DFT results

Crystal, Space group, Method, Result
Ce2Ti2O7, No. 227, r2SCAN+U, effective density of valence states at 300 K 1.2e+21 per cm³; distance to the next valence band of its spin 0.00 eV; distance to the valence top of the other spin 2.67 eV
ScCuGa, No. 12, r2SCAN, calculated band gap 0.0 eV